Computed values

When tetragonal BaAgSb2 (I4/mmm, tetragonal) is calculated with DFT (r2SCAN), the magnetic moment per formula unit is 0.00 μB. We ran r²SCAN+rVV10 on Hg3ZnTe4 (I-42m) and found that its magnetic moment per formula unit is 0.00 μB. When cubic RhAsS (F-43m, cubic) is calculated with DFT (r2SCAN), the magnetic moment per formula unit is 0.00 μB. When MnAgZnIn (P4mm) is calculated with r²SCAN+SOC (remark: another spin order may be lower), the magnetic moment per formula unit is 3.56 μB. We ran DFT (r2SCAN) on monoclinic strontium mononitride (C2/m, monoclinic) and found that its magnetic moment per formula unit is 0.00 μB. We ran WC on tetragonal Sr2ZrRuO6 (I4/m, tetragonal) (remark: another spin order may be lower) and found that its magnetic moment per formula unit is 1.99 μB. We ran DFT (r2SCAN) on hexagonal Mg2PbN (P63/mmc, hexagonal) and found that its magnetic moment per formula unit is 0.00 μB. We ran rVV10 on orthorhombic CoC4N2H4Cl2 (Cmmm, orthorhombic) (remark: other calculations of this phase find no net moment) and found that its magnetic moment per formula unit is 1.00 μB. We ran DFT (r2SCAN) on hexagonal Dy2Co2I (P63/mmc, hexagonal) (remark: 4f moments left out; the magnetic order is undecided) and found that its magnetic moment per formula unit is 2.78 μB. We ran DFT (r2SCAN) on orthorhombic Ti2AlSi3 (Amm2, orthorhombic) and found that its magnetic moment per formula unit is 0.00 μB. We ran r²SCAN+rVV10 on triclinic RuPoBr6 (P-1, triclinic) (remark: the magnetic order is undecided) and found that its magnetic moment per formula unit is 0.50 μB. When monoclinic Na2CrFeF6 (C2/m, monoclinic) is calculated with DFT (r2SCAN) (remark: another spin order may be lower), the magnetic moment per formula unit is 7.71 μB. When trigonal BaTh2P3 (P-3m1, trigonal) is calculated with r²SCAN+rVV10, the magnetic moment per formula unit is 0.00 μB. When monoclinic Na2Mn2RhO6 (C2/m, monoclinic) is calculated with r²SCAN+U, the magnetic moment per formula unit is 7.00 μB. When MoBr2Cl2 (C2/m) is calculated with vdW-DF (remark: other calculations of this phase find no net moment), the magnetic moment per formula unit is 0.97 μB. When tetragonal NiCo2GeSi2 (P4mm, tetragonal) is calculated with DFT (LDA), the magnetic moment per formula unit is 0.00 μB. We ran r²SCAN+rVV10 on orthorhombic Cs4Mg3Cd3Te8 (I222, orthorhombic) and found that its magnetic moment per formula unit is 0.00 μB. We ran hybrid DFT (HSE06) on Dion–Jacobson layered perovskite CsLaNb2O7 and found that its magnetic moment per formula unit is 0.00 μB. We ran DFT (r2SCAN) on V3Fe8Al (P3m1) and found that its magnetic moment per formula unit is 11.57 μB. We ran DFT (r2SCAN) on orthorhombic FeCo6Ga5 (Cmmm, orthorhombic) and found that its magnetic moment per formula unit is 0.00 μB. We ran r²SCAN+rVV10 on tetragonal ThZrAs (I4/mmm, tetragonal) and found that its magnetic moment per formula unit is 0.00 μB. We ran hybrid DFT (HSE06) on cubic Tl2Ti2O7 (Fd-3m, cubic) and found that its magnetic moment per formula unit is 0.00 μB. We ran PBE+U on Rb2AgMn3F12 (R-3m) (remark: another spin order may be lower) and found that its magnetic moment per formula unit is 12.01 μB. When triclinic Y3HfSn8 (P-1, triclinic) is calculated with DFT (r2SCAN), the magnetic moment per formula unit is 0.00 μB.